Within r2SCAN meta-GGA, trigonal Ca1 Cu2 S2 [P-3m1, No. 164] is found to have a cell volume (Z = 1) of 85.45 Å³.
Within DFT (PBE), rhombohedral Pt1 Te1 [R-3m, No. 166] is found to have a cell volume (hexagonal axes) of 287.2 Å³, a number of atoms in the cell of 12 and a volume per atom of 23.93 Å³.
rhombohedral zinc iron oxide [R3m, No. 160] was studied in r2SCAN+U, where its cell volume (hexagonal axes) equals 449.4 Å³ and its number of atoms in the cell equals 42.
Within MACE-MPA-0 (machine-learned potential), Sr2Ca2Mg2Sb2AsP [Cm] is found to have a unit cell volume of 574.2 Å³ and a number of formula units Z of 2.
β-Ga2O3 [C2/m] was studied in DFT (PBE), where its volume of the unit cell equals 219.3 Å³ and its number of formula units Z equals 4.
Within EAM (force field), alpha-zirconium [P63/mmc, No. 194] is found to have a cell volume (2 atoms) of 46.37 Å³.
Within r2SCAN meta-GGA, cubic Ba7 Ca1 [Fm-3m, No. 225] is found to have a cell volume (32 atoms) of 2040 Å³.
orthorhombic Co2 Hf1 Si2 W1 [Pmc21, No. 26] was studied in PET-OMat-S (machine-learned potential), where its conventional cell volume (12 atoms) equals 161.3 Å³ and its volume per atom equals 13.44 Å³.
Within r2SCAN meta-GGA, orthorhombic Co4 Fe1 Ni6 Pt1 [Immm, No. 71] is found to have a unit-cell volume (Z = 2) of 268.6 Å³.
monoclinic Ba2 C1 Mn1 O5 [Pc, No. 7] was studied in r2SCAN meta-GGA, where its conventional cell volume equals 267.3 Å³ and its number of formula units Z equals 2.
BaAl2Ge2 [Fmmm] was studied in PET-OMat-S (machine-learned potential) (remark: doubtful: it relaxed to a cell whose proportions differ from the given one's by over 8%), where its volume of the unit cell equals 483.3 Å³ and its number of atoms in the cell equals 20.
Within DFT (PBEsol), trigonal Al6 Co1 Cu2 Pt1 [P3m1, No. 156] is found to have a unit-cell volume of 146.0 Å³ and a number of atoms in the cell of 10.
Within r2SCAN meta-GGA, hexagonal F1 P1 Zn2 [P-6m2, No. 187] is found to have a unit cell volume (4 atoms) of 66.61 Å³.
rhombohedral Mg1 S1 Se4 Zn4 [R3m, No. 160] was studied in DFT (PBE), where its cell volume V (hexagonal axes) equals 703.2 Å³ and its number of formula units Z equals 3.
orthorhombic Cl1 F2 Nd1 [Cmcm, No. 63] was studied in r2SCAN meta-GGA, where its cell volume V (16 atoms) equals 279.8 Å³ and its volume per atom equals 17.49 Å³.
Within rev-vdW-DF2, trigonal Hf1 S4 Sn1 [P3m1, No. 156] is found to have a cell volume V (6 atoms) of 136.2 Å³.